Calculated properties

With GLLB-SC, we obtain for rock-salt strontium oxide (space group Fm-3m, cubic) (+1.5% equibiaxial strain in (001)) an electron effective mass of 0.58 electron masses. When unstrained SrO (Fm-3m) is measured, the electron mass is 0.77 m_e (polaron, Hall mobility). With DFT-LDA, we obtain for AlAs (aluminum arsenide) (under an applied pressure of 6 GPa) an electron effective mass of 0.30 electron masses. In the lab, AlAs (F-43m) at ambient pressure shows an electron mass of 0.34 m_e (300 K, density-of-states, per valley). Calculations on beta-cristobalite silica (space group I-42d, tetragonal) (under uniaxial strain of -2% in the [001] direction) with DFT (r2SCAN) yield an electron effective mass of 0.54 electron masses. When SiO2 (amorphous) is measured, the electron mass is 0.5 m_e (film, tunnelling effective mass, thermally grown thin oxide, Fowler-Nordheim tunnelling). Calculations on ordered MgS0.5Te0.5 (space group P-4m2, tetragonal) with rev-vdW-DF2 yield an electron effective mass of 0.25 electron masses. Calculations on LiBiOI2 (space group P4/nmm) with DFT (r2SCAN) yield an electron effective mass of 0.31 electron masses. With DFT (PBEsol), we obtain for Pb2HfZrO6 (space group R3m) an electron effective mass of 0.35 electron masses. With optB88-vdW, we obtain for Ga2ScN3 (space group I-4m2, tetragonal) (lattice fixed to that of Ga2AlN3) an electron effective mass of 0.27 electron masses. Calculations on Mg2GeO4 (magnesium orthogermanate) (space group P-3m1, trigonal) (under uniaxial strain of +1.6% in the [11-20] direction) with DFT (PBE) yield an electron effective mass of 0.37 electron masses. With DFT (PBEsol), we obtain for Cs2PbGeI6 (space group P4/m, tetragonal) an electron effective mass of 0.17 electron masses. With GLLB-SC, we obtain for MgCN2 (magnesium cyanamide) (space group R-3m, rhombohedral) ((0001) biaxial strain, ε∥ = +2.4%, ε⊥ = 0) an electron effective mass of 1.12 electron masses. Calculations on half-Heusler TaFeSb (space group F-43m) with WC yield an electron effective mass of 0.34 electron masses. With DFT (r2SCAN), we obtain for rock-salt NaCl (space group Fm-3m) an electron effective mass of 0.41 electron masses. With r2SCAN+D3(BJ)-ATM, we obtain for YLuO3 (space group C2/m, monoclinic) an electron effective mass of 0.82 electron masses. Calculations on zinc-blende ZnS (space group F-43m, cubic) (+2.4% equibiaxial strain in (001)) with DFT-LDA yield an electron effective mass of 0.16 electron masses. Experimentally, unstrained ZnS (zincblende, F-43m) has an electron mass of 0.34 m_e (average mass at zone centre). Calculations on ordered BaTe0.25Se0.75 (space group Pm-3m, cubic) with DFT (PBEsol) yield an electron effective mass of 0.38 electron masses. With DFT (PBEsol), we obtain for ordered Ga0.25Al0.75N (space group I-42m, tetragonal) (remark: doubtful) an electron effective mass of 0.38 electron masses.